Formula; Space group; System; Functional; Result
CuPd4Sn2Y; R-3m; -; r²SCAN; "hull distance 59 meV atom⁻¹; cohesive energy 4.46 eV/atom; total density of states (TDOS) at EF 0.43 per eV per atom; γ_bare 8.00 mJ/(mol K²); crystallographic density Dx 9.62 g/cc; SOC-corrected formation energy -0.590 eV/atom"
Heusler Pd2SnZr; -; -; r²SCAN; "hull distance 47 meV atom⁻¹; cohesive energy 5.04 eV/atom; total density of states (TDOS) at EF 0.41 per eV per atom; γ_bare 3.84 mJ/(mol K²); crystallographic density Dx 9.80 g/cc; SOC-corrected formation energy -0.746 eV/atom"
LiSc2Ni; P4/mmm; -; PBEsol+DMFT; electronic heat capacity coefficient 7.916 mJ/(mol K²)
Hf2PZr; Cmcm; -; r²SCAN; "hull distance 2 meV atom⁻¹; cohesive energy 6.34 eV/atom; total density of states (TDOS) at EF 0.61 per eV per atom; γ_bare 5.72 mJ/(mol K²); crystallographic density Dx 10.26 g/cc; SOC-corrected formation energy -0.887 eV/atom"
Co3Pt8; C2/m; fixed Co3Ni8 cell; PBEsol+DMFT; electronic heat capacity coefficient 56.87 mJ/(mol K²)
D019 Cd3Mg; P63/mmc; -; r²SCAN; "hull distance 0.0 meV atom⁻¹; cohesive energy 1.29 eV/atom; total density of states (TDOS) at EF 0.28 per eV per atom; γ_bare 2.60 mJ/(mol K²); crystallographic density Dx 7.14 g/cc"
fully lithiated graphite (C6Li); -; -; r2SCAN+rVV10, quasi-harmonic to first order, at constant pressure, with the electrons' part, if any; CP (r²SCAN, T = 300 K) 78.4 J/(mol K)
Ga4HfNi; Cmcm; -; r²SCAN; "hull distance 103 meV atom⁻¹; cohesive energy 4.07 eV/atom; total density of states (TDOS) at EF 0.32 per eV per atom; γ_bare 4.50 mJ/(mol K²); crystallographic density Dx 9.20 g/cc; SOC-corrected formation energy -0.336 eV/atom"